Task: estimate the r²SCAN+rVV10 result for Ba2CaAl2As4 (space group C2/m) (at 600 K).
Answer: median free path (heat carriers) 11 nm, median speed (heat carriers) 2.1 km/s and median lifetime (heat carriers) 5.3 ps

Task: estimate the r2SCAN result for TbS2 (space group P21/c) (evaluated at temperature T = 300 K).
Answer: median free path (heat carriers) 20 nm, median speed (heat carriers) 2.4 km/s and median lifetime (heat carriers) 8.4 ps

Task: estimate the r2SCAN result for ZnGaAlSe4 (space group I-4) (at 300 K).
Answer: median free path (heat carriers) 120 nm, median speed (heat carriers) 2.2 km/s and median lifetime (heat carriers) 50 ps

Task: estimate the r2SCAN result for SrAgAs (space group P-62m) (evaluated at temperature T = 300 K).
Answer: median free path (heat carriers) 8.2 nm, median speed (heat carriers) 1.9 km/s and median lifetime (heat carriers) 4.1 ps